First-principles data

When MgHgGe2P4 (I-4) (-1.2% [001] uniaxial strain) is calculated with HSE06, the average strain perpendicular to the loading direction is 0.418 %.
We ran r2SCAN on ScAl6GaN8 (P3m1) (+1.2% [0001] uniaxial strain) and found that its average strain perpendicular to the loading direction is -0.253 %.
We ran r2SCAN on tetragonal Ni3P (-2.4% [001] uniaxial strain) and found that its average strain perpendicular to the loading direction is 0.967 %.